{"formula": "C16H12N2", "sg": "P21/c", "xc": "r²SCAN+rVV10 shifted to the HSE06 gap", "absorption threshold for vertical transitions at α = 1 μm⁻¹ [eV]": 4.53, "calculated E_onset − E_g [eV]": 0.05, "absorption threshold for vertical transitions at α = 10 μm⁻¹ [eV]": 4.53, "α at 589 nm (direct transitions only) [per μm]": 0.00, "ideal solar cell efficiency η (thickness L = 0.5 μm, direct absorption) [%]": 0.0}
{"formula": "CsK2TlBr6", "sg": "R3", "xc": "r²SCAN+rVV10 shifted to the HSE06 gap", "absorption threshold for vertical transitions at α = 1 μm⁻¹ [eV]": 3.02, "calculated E_onset − E_g [eV]": 0.10, "absorption threshold for vertical transitions at α = 10 μm⁻¹ [eV]": 3.11, "α at 589 nm (direct transitions only) [per μm]": 0.00, "ideal solar cell efficiency η (thickness L = 0.5 μm, direct absorption) [%]": 4.1}
{"formula": "K2PbI2F2", "sg": "I4/mmm", "xc": "r²SCAN shifted to the HSE06 gap + spin-orbit coupling", "absorption threshold for vertical transitions at α = 1 μm⁻¹ [eV]": 3.04, "calculated E_onset − E_g [eV]": 0.00, "absorption threshold for vertical transitions at α = 10 μm⁻¹ [eV]": 3.71, "α at 589 nm (direct transitions only) [per μm]": 0.00, "ideal solar cell efficiency η (thickness L = 0.5 μm, direct absorption) [%]": 4.1}
{"formula": "Lu2Te4O11", "sg": "C2/c", "xc": "r²SCAN shifted to the HSE06 gap", "absorption threshold for vertical transitions at α = 1 μm⁻¹ [eV]": 4.70, "calculated E_onset − E_g [eV]": 0.08, "absorption threshold for vertical transitions at α = 10 μm⁻¹ [eV]": 4.82, "α at 589 nm (direct transitions only) [per μm]": 0.00, "ideal solar cell efficiency η (thickness L = 0.5 μm, direct absorption) [%]": 0.0}